compound; space group; system; method; remark; result
Ca₃Ga₂P₄; C2/c, no. 15; -; r²SCAN with spin–orbit coupling; -; "valence-band spin splitting 0.00 meV; VB spin-splitting coefficient α 0.00 eV Å; conduction-electron spin splitting 0.00 meV; conduction-band spin-splitting coefficient α 0.00 eV Å"
Y₂TiIr₃Si₄; P-4m2, no. 115; -; r2SCAN; -; ρλ along the worst axis 24.7 ×10⁻¹⁶ Ω m²
BaSi(PO₄)₂; C2/m, no. 12; conduction-band electrons; HSE06 with spin–orbit coupling; -; "thermoelectric power at 600 K and a carrier density of 1e+18 cm⁻³ -500 μV/K; thermoelectric power at 600 K and a carrier density of 1e+19 cm⁻³ -304 μV/K; thermoelectric power at 600 K and a carrier density of 1e+20 cm⁻³ -128 μV/K"
FeH₂I₅; P2₁/m, no. 11; -; r²SCAN+U+rVV10; -; magnetic moment 0.0 μ_B/atom
BaMgLa₂O₅; Immm, no. 71; neutral La vacancy defect, supercell of 45 atoms; HSE06; -; "calculated maximum gap around the Fermi energy 2.300 eV; largest single-site spin moment (m_max) 0.586 μB"
C10H13CuN3O7; P-1; -; r²SCAN+rVV10; -; V/N 9 Å³/atom
Li₈N₂Se; I4₁md, no. 109; H at an interstitial site, at the chemical potential limit most favorable to the defect; r²SCAN with HSE06 band edges; -; "formation energy at the VBM for charge state +1 -1.25 eV; formation energy at the VBM for charge state -1 3.46 eV"
NbV₂B₄; Immm, no. 71; -; r2SCAN; -; DOS(EF) 0.37 per eV per atom
Ba₄ScRu₃O₁₂; R-3m, no. 166; -; r2SCAN; -; "energy above the convex hull 0.0 meV atom⁻¹; cohesion energy 5.67 eV atom⁻¹; density ρ 6.50 g/cm³"
SrAuZn₂Ga; Imm2, no. 44; -; r2SCAN; -; "ε2^inter(0.5 eV) 58; ε2^inter(0.75 eV) 46; ε2^inter(1 eV) 31; ε2^inter(1.25 eV) 26; ε2^inter(1.5 eV) 24; ε2^inter(2 eV) 14"
Tl₂AlF₅; Cmcm, no. 63; conduction-band electrons; HSE06 with spin–orbit coupling; -; "thermoelectric power at 300 K and a carrier density of 1e+18 cm⁻³ -491 μV/K; thermoelectric power at 300 K and a carrier density of 1e+19 cm⁻³ -297 μV/K; thermoelectric power at 300 K and a carrier density of 1e+20 cm⁻³ -129 μV/K; thermoelectric power at 300 K and a carrier density of 1e+21 cm⁻³ -35 μV/K"
Te₂SeO₇; Pmn2₁, no. 31; Al substitutional on Te, chemical potentials set by the host's decomposition products; r²SCAN+rVV10 with HSE06 band edges; further charges may be stable; E_form (EF at midgap) 0.51 eV